Task: estimate the DFT-r2SCAN result for alpha-NiS [P63/mmc].
Answer: ab-plane electron-phonon resistivity at 300 K 54.74 uOhm cm, phonon-limited resistivity along the c axis at 300 K 28.87 uOhm cm, dimensionless electron–phonon coupling λ_el-ph 0.690 and average distance an electron travels between collisions at 300 K 3.164 nm

Q: What does DFT-r2SCAN give for KNa(N3)2 [P4/mcc]?
A: The optical dielectric constant is 2.58, the min. optical phonon freq. is 76 cm⁻¹, the highest Γ-point phonon frequency including LO–TO splitting is 2177 cm⁻¹ and the reciprocal effective permittivity for polarons (1/ε∞ − 1/ε0) is 0.247.

Task: estimate the DFT-r2SCAN result for PbPt5Ce [R-3].
Answer: atomic volume 19 Å3/atom

Task: estimate the WC result for zinc-blende GaP [F-43m] (at 2 GPa).
Answer: m_h* (harmonic average over directions) 0.212 m_e
When GaP (zincblende, F-43m) at ambient pressure is measured, the hole mass is 0.5 m_e (300 K).